Task: estimate the r2SCAN meta-GGA result for Ca2Zn2P3 in C2/m (at T = 600 K).
Answer: frequency ω at which the normalized cumulative κL reaches 50% 55 cm^-1 and frequency ω at which the normalized cumulative κL reaches 90% 161 cm^-1

Task: estimate the r2SCAN meta-GGA result for Ta4Ir5Sb5 in I-4 (at T = 300 K).
Answer: frequency ω at which the normalized cumulative κL reaches 50% 49 cm^-1 and frequency ω at which the normalized cumulative κL reaches 90% 111 cm^-1

Q: What does r2SCAN+rVV10 give for K2CaThSe4 in P2/m (at T = 300 K)?
A: The frequency ω at which the normalized cumulative κL reaches 50% is 52 cm^-1 and the frequency ω at which the normalized cumulative κL reaches 90% is 114 cm^-1.

Q: What does r2SCAN meta-GGA give for Li2CeP2 in P-3m1 (at 300 K)?
A: The frequency ω at which the normalized cumulative κL reaches 50% is 57 cm^-1 and the frequency ω at which the normalized cumulative κL reaches 90% is 186 cm^-1.

Task: estimate the r2SCAN+rVV10 result for 2H-CrSe2 (at T = 300 K).
Answer: frequency ω at which the normalized cumulative κL reaches 50% 65 cm^-1 and frequency ω at which the normalized cumulative κL reaches 90% 114 cm^-1

Task: estimate the r2SCAN meta-GGA result for IrIn3 in Pnma (at 300 K).
Answer: frequency ω at which the normalized cumulative κL reaches 50% 36 cm^-1 and frequency ω at which the normalized cumulative κL reaches 90% 96 cm^-1

Task: estimate the r2SCAN+U result for NiCoFeO4 in Imma (at 600 K).
Answer: frequency ω at which the normalized cumulative κL reaches 50% 87 cm^-1 and frequency ω at which the normalized cumulative κL reaches 90% 243 cm^-1

Q: What does r2SCAN+rVV10 give for MgCdSn2As4 in I-4 (at T = 300 K)?
A: The frequency ω at which the normalized cumulative κL reaches 50% is 30 cm^-1 and the frequency ω at which the normalized cumulative κL reaches 90% is 75 cm^-1.

Task: estimate the r2SCAN+U result for GeV2O6 in P-1 (at 300 K).
Answer: frequency ω at which the normalized cumulative κL reaches 50% 96 cm^-1 and frequency ω at which the normalized cumulative κL reaches 90% 280 cm^-1

Task: estimate the r2SCAN+U+rVV10 result for CdCl2-type CoCl2 (at T = 300 K).
Answer: frequency ω at which the normalized cumulative κL reaches 50% 63 cm^-1 and frequency ω at which the normalized cumulative κL reaches 90% 139 cm^-1

Task: estimate the r2SCAN+U result for Ag2NiMnO4 in P2/m (at T = 300 K).
Answer: frequency ω at which the normalized cumulative κL reaches 50% 85 cm^-1 and frequency ω at which the normalized cumulative κL reaches 90% 254 cm^-1

Q: What does r2SCAN meta-GGA give for GdWO4Br in P-1 (at 300 K)?
A: The frequency ω at which the normalized cumulative κL reaches 90% is 271 cm^-1.

Task: estimate the r2SCAN meta-GGA result for Na3B3O5(OH)2 in Pnma (at T = 300 K).
Answer: frequency ω at which the normalized cumulative κL reaches 90% 145 cm^-1

Q: What does r2SCAN+rVV10 give for In3AlAs4 in P-43m (at T = 600 K)?
A: The frequency ω at which the normalized cumulative κL reaches 50% is 38 cm^-1 and the frequency ω at which the normalized cumulative κL reaches 90% is 85 cm^-1.

Q: What does r2SCAN meta-GGA give for BaSr3Si2 in Pmc21 (at T = 300 K)?
A: The frequency ω at which the normalized cumulative κL reaches 50% is 34 cm^-1 and the frequency ω at which the normalized cumulative κL reaches 90% is 111 cm^-1.

Q: What does r2SCAN+rVV10 give for Pb2PdCl6 in P21/c (at T = 300 K)?
A: The frequency ω at which the normalized cumulative κL reaches 50% is 24 cm^-1 and the frequency ω at which the normalized cumulative κL reaches 90% is 80 cm^-1.